| crystal | space group | case | method | mean atomic volume [Å³ per atom] |
|---|---|---|---|---|
| BeAg2I2Br2 | Fmm2, #42 | - | r²SCAN | 32.3 |
| LaCu4Ga | Cmmm, #65 | - | r²SCAN | 16.1 |
| Sc4Rh5Zn | P4/mmm, #123 | - | r²SCAN | 15.8 |
| ZnAl0.25Ga1.75O4 | Fd-3m | random alloy | r²SCAN | 10.2 |